Simulation summary

Formula & Symmetry & Method & Result \\
\hline
Fe$_4$CeAs$_{12}$ & Im-3 & r2SCAN & logarithmic volume derivative of the magnetic moment 7.22; bulk modulus −V(∂P/∂V) 126 GPa \\
Co$_2$YLaGe$_2$C & Cm & r2SCAN & logarithmic volume derivative of the magnetic moment 2.65; bulk modulus −V(∂P/∂V) 96.8 GPa \\
Ca$_4$Sr$_2$Ba$_3$ & C2/m & r2SCAN & logarithmic volume derivative of the magnetic moment -0.35; bulk modulus −V(∂P/∂V) 12.1 GPa \\
Mn4PdS8 & C2/m & r2SCAN & logarithmic volume derivative of the magnetic moment 0.48; bulk modulus −V(∂P/∂V) 53.3 GPa \\
Pt$_7$Mn$_3$ & C2/m & r2SCAN & logarithmic volume derivative of the magnetic moment 0.43; bulk modulus −V(∂P/∂V) 210 GPa \\
RhCo$_2$MgC & P4/mmm & r2SCAN & logarithmic volume derivative of the magnetic moment 1.98; bulk modulus −V(∂P/∂V) 170 GPa \\
ZnFe2AsO4 & C2/c & r2SCAN+U & logarithmic volume derivative of the magnetic moment 0.05; bulk modulus −V(∂P/∂V) 106 GPa \\
W$_2$CrTe$_2$Se$_4$ & Pc & r2SCAN+rVV10 & logarithmic volume derivative of the magnetic moment 0.34; bulk modulus −V(∂P/∂V) 35.5 GPa \\
Fe5Ni & Cmmm & r2SCAN & logarithmic volume derivative of the magnetic moment 0.49; bulk modulus −V(∂P/∂V) 182 GPa \\
VGa & P4/mmm & r2SCAN & logarithmic volume derivative of the magnetic moment 2.16 \\
CrGaGeO$_6$ & P4$_2$nm & r2SCAN+U & logarithmic volume derivative of the magnetic moment 3.12; bulk modulus −V(∂P/∂V) 233 GPa \\
Ca2RuNbO6 & P21/m & r2SCAN & logarithmic volume derivative of the magnetic moment 0.11 \\
La$_4$ON$_2$ & R-3m & r2SCAN+rVV10 & logarithmic volume derivative of the magnetic moment 6.60; bulk modulus −V(∂P/∂V) 59.7 GPa \\
Al$_5$Ru$_6$Fe & Cmmm & r2SCAN & logarithmic volume derivative of the magnetic moment 1.22; bulk modulus −V(∂P/∂V) 224 GPa \\
Ba3LaPt2O9 & C2/c & r2SCAN & logarithmic volume derivative of the magnetic moment 0.12; bulk modulus −V(∂P/∂V) 112 GPa \\
GaZn$_2$Y$_8$ & C2/m & r2SCAN & logarithmic volume derivative of the magnetic moment 2.15; bulk modulus −V(∂P/∂V) 50.0 GPa \\
In$_5$Ti$_2$ & P4/mbm & r2SCAN & logarithmic volume derivative of the magnetic moment 2.14; bulk modulus −V(∂P/∂V) 79.3 GPa \\
Co$_2$Y$_2$La & C2/c & r2SCAN & logarithmic volume derivative of the magnetic moment 2.74; bulk modulus −V(∂P/∂V) 37.8 GPa \\
Rh$_4$La$_2$AsP$_3$ & P-4m2 & r2SCAN & logarithmic volume derivative of the magnetic moment 5.58; bulk modulus −V(∂P/∂V) 153 GPa \\
Mn$_2$LaGeSi & I4mm & r2SCAN & logarithmic volume derivative of the magnetic moment 0.60; bulk modulus −V(∂P/∂V) 82.3 GPa \\
VTiSe$_4$ & P2/m & r2SCAN+rVV10 & logarithmic volume derivative of the magnetic moment 0.12; bulk modulus −V(∂P/∂V) 30.8 GPa \\
MnNbP & Pnma & r2SCAN & logarithmic volume derivative of the magnetic moment 2.12; bulk modulus −V(∂P/∂V) 181 GPa \\
CuPd$_4$Cr & P4/mmm & r2SCAN & logarithmic volume derivative of the magnetic moment 0.84; bulk modulus −V(∂P/∂V) 169 GPa \\
Ga$_2$Ru$_4$MnCr & P4/mmm & r2SCAN & logarithmic volume derivative of the magnetic moment 2.03; bulk modulus −V(∂P/∂V) 223 GPa \\